Calculated properties

PET-MAD-S 1.6 (machine-learned potential) run on tetragonal Rh2Zr2SbAs in P-4m2 finished: conventional cell volume = 119.0 Å³, number of formula units Z = 1
PBEsol run on orthorhombic Ca3SeSiC2 in Cmmm finished: conventional cell volume (14 atoms) = 343.8 Å³, volume per atom = 24.56 Å³
r²SCAN run on orthorhombic FeIrSr in Imma finished: conventional cell volume (12 atoms) = 225.7 Å³
PBE run on BaB2Se4 in Cccm finished: conventional cell volume (28 atoms) = 709.8 Å³, volume per atom = 25.35 Å³
PET-OMat-S (machine-learned potential) run on hexagonal Al3PdY3Si2 in P-62m finished: conventional cell volume = 175.7 Å³, number of atoms in the cell = 9, volume per atom = 19.52 Å³
PBEsol run on V2MnNi3Ga2 in Pn-3m finished: conventional cell volume = 186.5 Å³, number of formula units Z = 2, volume per atom = 11.66 Å³
r2SCAN+rVV10 run on monoclinic GeSiN2S in Cc finished: conventional cell volume = 292.8 Å³, number of atoms in the cell = 20
PBE0-1/3 run on monoclinic HgCu2GeS3Se in Cm finished: conventional cell volume (Z = 2) = 331.8 Å³